Calculated properties

| formula | case | functional | remark | result |
|---|---|---|---|---|
| La2O3 glass | tungsten-on-lanthanum substitution (W_{La}) | HSE06 | this method missed its lab check; a learned potential made the glass | SD of vertical charge transition level from E_VBM across defect sites (q: +3 → +2) 0.22 eV; SD of vertical charge transition level from E_VBM across defect sites (q: +2 → +3) 0.36 eV; SD of vertical charge transition level from E_VBM across defect sites (q: +2 → +1) 0.08 eV; SD of vertical charge transition level from E_VBM across defect sites (q: +1 → +2) 0.35 eV; SD of vertical charge transition level from E_VBM across defect sites (q: 0 → +1) 0.27 eV; SD of vertical charge transition level from E_VBM across defect sites (q: -1 → 0) 0.28 eV |
| amorphous Al2SiO5 | Cr on Al's site | HSE06 | this method missed its lab check; a learned potential made the glass; HSE06 spreads holes too much in silica | SD of vertical charge transition level from E_VBM across defect sites (q: +2 → +1) 0.71 eV; SD of vertical charge transition level from E_VBM across defect sites (q: +1 → 0) 0.73 eV; SD of vertical charge transition level from E_VBM across defect sites (q: 0 → -1) 0.34 eV; SD of vertical charge transition level from E_VBM across defect sites (q: -1 → 0) 0.67 eV |